DFT results

Crystal & Symmetry & Theory & Debye sound velocity [km/s] & Longitudinal sound velocity along the fastest direction [km/s] & Lowest elastic wave velocity along any direction [km/s] & Polycrystalline specific acoustic impedance ρv_L [MRayl] & Amorphous limit of the lattice thermal conductivity at 300 K from the Cahill model [W/mK] \\
\hline
HfSiO4 & I41/amd & r2SCAN & 4.47 & 8.49 & 2.78 & 52.0 & 1.37 \\